Computed values

* Pb4Zr3TiO12 (Pm): r²SCAN with the gap of HSE06, with independent particles maximum principal index of refraction at λ = 633 nm 2.41